Computed values

Holes in wurtzite BeS in P63mc was studied in r2SCAN with spin–orbit coupling, where its peak thermoelectric power factor per relaxation time at 300 K for a thermopower magnitude of 100 μV/K or more equals 7.9 ×10¹⁰ W/(m K² s).
Conduction electrons in BiPdSbO6 in #149 was studied in HSE06 with spin–orbit coupling, where its peak thermoelectric power factor per relaxation time at 300 K for a thermopower magnitude of 100 μV/K or more equals 2.8 ×10¹⁰ W/(m K² s), its peak thermoelectric power factor per relaxation time at 600 K for a thermopower magnitude of 100 μV/K or more equals 7.7 ×10¹⁰ W/(m K² s) and its peak thermoelectric power factor per relaxation time at 900 K for a thermopower magnitude of 100 μV/K or more equals 20 ×10¹⁰ W/(m K² s).
Positive charge carriers (holes) in Nb2MoO8 in #1 was studied in HSE06 with spin–orbit coupling, where its largest ratio of power factor to scattering time at 300 K equals 12 ×10¹⁰ W/(m K² s), its largest ratio of power factor to scattering time at 600 K equals 28 ×10¹⁰ W/(m K² s) and its largest ratio of power factor to scattering time at 900 K equals 41 ×10¹⁰ W/(m K² s).
Electrons in FeP4 in C2221 was studied in r2SCAN with spin–orbit coupling (remark: The undoped crystal's own electrons and holes change the coefficient by 10 μV/K or more up to 10¹⁸ per cm³ at 900 K, and the second set's often at heavier doping and lower temperature too. Those values hang on the gap, and on giving electrons and holes the same relaxation time. r2SCAN usually makes a gap too narrow. HSE06 gives these bands a gap of 1.81 eV), where its largest ratio of power factor to scattering time at 300 K equals 24 ×10¹⁰ W/(m K² s), its largest ratio of power factor to scattering time at 600 K equals 62 ×10¹⁰ W/(m K² s) and its largest ratio of power factor to scattering time at 900 K equals 86 ×10¹⁰ W/(m K² s).
Within r2SCAN with spin–orbit coupling, positive charge carriers (holes) in zinc metastannate (ZnSnO3) in #167 is found to have a largest ratio of power factor to scattering time at 300 K of 20 ×10¹⁰ W/(m K² s), a largest ratio of power factor to scattering time at 600 K of 42 ×10¹⁰ W/(m K² s) and a largest ratio of power factor to scattering time at 900 K of 53 ×10¹⁰ W/(m K² s).
Within r2SCAN with spin–orbit coupling, positive charge carriers (holes) in DySBr in #59 is found to have a largest ratio of power factor to scattering time at 300 K of 6.8 ×10¹⁰ W/(m K² s), a largest ratio of power factor to scattering time at 600 K of 16 ×10¹⁰ W/(m K² s) and a largest ratio of power factor to scattering time at 900 K of 30 ×10¹⁰ W/(m K² s).
Within r2SCAN with spin–orbit coupling, electrons in TiGeO4 in Cmmm is found to have a largest ratio of power factor to scattering time at 300 K of 3.4 ×10¹⁰ W/(m K² s), a largest ratio of power factor to scattering time at 600 K of 12 ×10¹⁰ W/(m K² s) and a largest ratio of power factor to scattering time at 900 K of 23 ×10¹⁰ W/(m K² s).
Positive charge carriers (holes) in alpha-titanium nitride iodide in #59 was studied in HSE06 with spin–orbit coupling, where its peak thermoelectric power factor per relaxation time at 300 K for a thermopower magnitude of 100 μV/K or more equals 3.6 ×10¹⁰ W/(m K² s) and its peak thermoelectric power factor per relaxation time at 600 K for a thermopower magnitude of 100 μV/K or more equals 45 ×10¹⁰ W/(m K² s).
Positive charge carriers (holes) in Ba3Y2O6 in #139 was studied in r2SCAN with spin–orbit coupling, where its largest ratio of power factor to scattering time at 300 K equals 8.2 ×10¹⁰ W/(m K² s), its largest ratio of power factor to scattering time at 600 K equals 27 ×10¹⁰ W/(m K² s) and its largest ratio of power factor to scattering time at 900 K equals 40 ×10¹⁰ W/(m K² s).
Conduction electrons in Al4C2SeS in #82 was studied in HSE06 with spin–orbit coupling, where its peak thermoelectric power factor per relaxation time at 300 K for a thermopower magnitude of 100 μV/K or more equals 2.5 ×10¹⁰ W/(m K² s), its peak thermoelectric power factor per relaxation time at 600 K for a thermopower magnitude of 100 μV/K or more equals 10 ×10¹⁰ W/(m K² s) and its peak thermoelectric power factor per relaxation time at 900 K for a thermopower magnitude of 100 μV/K or more equals 23 ×10¹⁰ W/(m K² s).
Within HSE06 with spin–orbit coupling, holes in Sr4Mg3F14 in P-62m (remark: The holes are so heavy that they may hop rather than move in bands, which the calculation assumes) is found to have a largest ratio of power factor to scattering time at 300 K of 6.0 ×10¹⁰ W/(m K² s), a largest ratio of power factor to scattering time at 600 K of 7.3 ×10¹⁰ W/(m K² s) and a largest ratio of power factor to scattering time at 900 K of 7.4 ×10¹⁰ W/(m K² s).
Within HSE06 with spin–orbit coupling, conduction electrons in SrY2GeN4 in #63 is found to have a peak thermoelectric power factor per relaxation time at 300 K for a thermopower magnitude of 100 μV/K or more of 3.6 ×10¹⁰ W/(m K² s), a peak thermoelectric power factor per relaxation time at 600 K for a thermopower magnitude of 100 μV/K or more of 11 ×10¹⁰ W/(m K² s) and a peak thermoelectric power factor per relaxation time at 900 K for a thermopower magnitude of 100 μV/K or more of 23 ×10¹⁰ W/(m K² s).
Conduction electrons in ordered PtCd0.5Zn0.5 in #123 was studied in r2SCAN with spin–orbit coupling (remark: The undoped crystal's own electrons and holes change the coefficient by 10 μV/K or more up to 10²¹ per cm³ at 300 K, up to 10²¹ at 600 K and up to 10²¹ at 900 K, and the second set's often at heavier doping and lower temperature too. Those values hang on the overlap, and on giving electrons and holes the same relaxation time), where its largest ratio of power factor to scattering time at 300 K equals 0.0035 ×10¹⁰ W/(m K² s), its largest ratio of power factor to scattering time at 600 K equals 0.012 ×10¹⁰ W/(m K² s) and its largest ratio of power factor to scattering time at 900 K equals 0.031 ×10¹⁰ W/(m K² s).
Conduction electrons in Na2CuP in #63 was studied in HSE06 with spin–orbit coupling, where its largest ratio of power factor to scattering time at 300 K equals 8.5 ×10¹⁰ W/(m K² s), its largest ratio of power factor to scattering time at 600 K equals 29 ×10¹⁰ W/(m K² s) and its largest ratio of power factor to scattering time at 900 K equals 53 ×10¹⁰ W/(m K² s).
Within r2SCAN with spin–orbit coupling, conduction electrons in magnesium tetrachloroaluminate (MgAl2Cl8) in #15 is found to have a largest ratio of power factor to scattering time at 300 K of 2.8 ×10¹⁰ W/(m K² s), a largest ratio of power factor to scattering time at 600 K of 7.8 ×10¹⁰ W/(m K² s) and a largest ratio of power factor to scattering time at 900 K of 13 ×10¹⁰ W/(m K² s).
Conduction electrons in PdIn6Ga2O8 in #225 was studied in HSE06 with spin–orbit coupling, where its peak thermoelectric power factor per relaxation time at 600 K for a thermopower magnitude of 100 μV/K or more equals 5.0 ×10¹⁰ W/(m K² s) and its peak thermoelectric power factor per relaxation time at 900 K for a thermopower magnitude of 100 μV/K or more equals 13 ×10¹⁰ W/(m K² s).
Within HSE06 with spin–orbit coupling, electrons in SrTeO3 in P21/c is found to have a largest ratio of power factor to scattering time at 300 K of 7.0 ×10¹⁰ W/(m K² s), a largest ratio of power factor to scattering time at 600 K of 15 ×10¹⁰ W/(m K² s) and a largest ratio of power factor to scattering time at 900 K of 21 ×10¹⁰ W/(m K² s).
Conduction electrons in HfOSe in #198 was studied in r2SCAN with spin–orbit coupling, where its largest ratio of power factor to scattering time at 300 K equals 15 ×10¹⁰ W/(m K² s), its largest ratio of power factor to scattering time at 600 K equals 36 ×10¹⁰ W/(m K² s) and its largest ratio of power factor to scattering time at 900 K equals 49 ×10¹⁰ W/(m K² s).
Within HSE06 with spin–orbit coupling, positive charge carriers (holes) in Y3Au3Sb4 in #220 is found to have a largest ratio of power factor to scattering time at 300 K of 13 ×10¹⁰ W/(m K² s), a largest ratio of power factor to scattering time at 600 K of 30 ×10¹⁰ W/(m K² s) and a largest ratio of power factor to scattering time at 900 K of 37 ×10¹⁰ W/(m K² s).
Within r2SCAN with spin–orbit coupling, conduction electrons in tantalum tetrachloride (TaCl4) in #12 (remark: The undoped crystal's own electrons and holes change the coefficient by 10 μV/K or more up to 10¹⁸ per cm³ at 900 K, and the second set's often at heavier doping and lower temperature too. Those values hang on the gap, and on giving electrons and holes the same relaxation time. r2SCAN usually makes a gap too narrow. HSE06 gives these bands a gap of 2.09 eV) is found to have a largest ratio of power factor to scattering time at 300 K of 7.4 ×10¹⁰ W/(m K² s), a largest ratio of power factor to scattering time at 600 K of 12 ×10¹⁰ W/(m K² s) and a largest ratio of power factor to scattering time at 900 K of 13 ×10¹⁰ W/(m K² s).
Within r2SCAN with spin–orbit coupling, conduction electrons in Sn2TeS6 in #162 (remark: The undoped crystal's own electrons and holes change the coefficient by 10 μV/K or more up to 10¹⁸ per cm³ at 900 K, and the second set's often at heavier doping and lower temperature too. Those values hang on the gap, and on giving electrons and holes the same relaxation time. r2SCAN usually makes a gap too narrow. HSE06 gives these bands a gap of 1.36 eV) is found to have a peak thermoelectric power factor per relaxation time at 300 K for a thermopower magnitude of 100 μV/K or more of 18 ×10¹⁰ W/(m K² s).
Within r2SCAN with spin–orbit coupling, positive charge carriers (holes) in barium gallate (BaGa2O4) in #9 (remark: The holes are so heavy that they may hop rather than move in bands, which the calculation assumes) is found to have a largest ratio of power factor to scattering time at 300 K of 9.2 ×10¹⁰ W/(m K² s), a largest ratio of power factor to scattering time at 600 K of 10 ×10¹⁰ W/(m K² s) and a largest ratio of power factor to scattering time at 900 K of 10 ×10¹⁰ W/(m K² s).
Positive charge carriers (holes) in ordered Ba0.8Sr0.2F2 in #87 was studied in HSE06 with spin–orbit coupling (remark: The holes are so heavy that they may hop rather than move in bands, which the calculation assumes), where its largest ratio of power factor to scattering time at 300 K equals 9.2 ×10¹⁰ W/(m K² s), its largest ratio of power factor to scattering time at 600 K equals 7.6 ×10¹⁰ W/(m K² s) and its largest ratio of power factor to scattering time at 900 K equals 7.1 ×10¹⁰ W/(m K² s).
Holes in Ag2TiF6 in P42/mnm was studied in r2SCAN with spin–orbit coupling (remark: The holes are so heavy that they may hop rather than move in bands, which the calculation assumes), where its largest ratio of power factor to scattering time at 300 K equals 8.1 ×10¹⁰ W/(m K² s), its largest ratio of power factor to scattering time at 600 K equals 9.1 ×10¹⁰ W/(m K² s) and its largest ratio of power factor to scattering time at 900 K equals 8.1 ×10¹⁰ W/(m K² s).